crystal  symmetry  functional  ρ_calc [g/cm^3]  signed distance to the hull of all other phases (positive above) [meV atom⁻¹]  cohesive energy per atom [eV per atom]  experiment
B2Be  F-43m, cubic  r2SCAN+rVV10  2.55  91  5.51  B2Be (hexagonal, P6/mmm): density = 2.42 g/cm³ (theoretical density)